Simulation summary

Formula, Symmetry, System, Theory, Remark, Result
TlPt2S3, P-3m1, -, r2SCAN, -, crystal density 8.56 g/cm3; signed distance to the hull of all other phases (positive above) -38 meV per atom; crystal binding energy relative to isolated atoms 4.27 eV atom⁻¹
aluminium vanadate, No. 20, NM calculation, r2SCAN, -, crystal density 1.97 g/cm3; crystal binding energy relative to isolated atoms 6.09 eV atom⁻¹
Zr3Ir3SiB2, No. 189, -, r2SCAN, -, crystal density 11.53 g/cm3; signed distance to the hull of all other phases (positive above) 98 meV per atom; crystal binding energy relative to isolated atoms 7.12 eV atom⁻¹; total DOS at the Fermi energy 0.41 per eV per atom
SrTiNb2N5, No. 71, -, r2SCAN, -, crystal density 5.45 g/cm3; signed distance to the hull of all other phases (positive above) 59 meV per atom; crystal binding energy relative to isolated atoms 6.11 eV atom⁻¹; total DOS at the Fermi energy 0.26 per eV per atom
C6H5AlO6P2, P21/c, -, r2SCAN+rVV10, -, crystal density 2.13 g/cm3
BaHgO2, R-3m, -, r2SCAN, -, crystal density 6.44 g/cm3; signed distance to the hull of all other phases (positive above) -171 meV per atom; crystal binding energy relative to isolated atoms 3.82 eV atom⁻¹
La5InGe2, No. 140, -, r2SCAN, -, crystal density 6.22 g/cm3
melt-quenched amorphous Si0.83B0.17OxNy (N/(N+O) = 0.83), -, -, r2SCAN+rVV10, a learned potential made the glass, mass per unit volume 2.879 g/cm3; modulus of elasticity 223 GPa; average coordination number of the cations 3.83; average nearest-neighbor bond length 1.692 Å; per-atom formation energy -1.32 eV atom⁻¹
Y2Ge2O7, P41212, -, r2SCAN, -, crystal density 5.00 g/cm3; signed distance to the hull of all other phases (positive above) 17 meV per atom; crystal binding energy relative to isolated atoms 6.07 eV atom⁻¹
AlRhS3, R3c, -, r2SCAN+rVV10, -, crystal density 4.51 g/cm3; crystal binding energy relative to isolated atoms 4.68 eV atom⁻¹
FeTiB2O6, P-1, -, r2SCAN+U, -, crystal density 3.58 g/cm3; signed distance to the hull of all other phases (positive above) 50 meV per atom
Ni3InAs, No. 57, -, r2SCAN, -, crystal density 8.89 g/cm3; signed distance to the hull of all other phases (positive above) 25 meV per atom; crystal binding energy relative to isolated atoms 4.04 eV atom⁻¹; total DOS at the Fermi energy 0.49 per eV per atom
In7Bi3, No. 65, -, r2SCAN+rVV10, -, crystal density 8.42 g/cm3
melt-quenched amorphous Sb34Se66, -, -, r2SCAN+rVV10, a learned potential made the glass, mass per unit volume 5.155 g/cm3; per-atom formation energy -0.138 eV atom⁻¹
melt-quenched amorphous As17Sb33Se50, -, -, r2SCAN+rVV10, a learned potential made the glass, volumetric mass density 5.18 g/cm3
Ta3V2Ge3, P63/mcm, -, r2SCAN, -, crystal density 11.7 g/cm3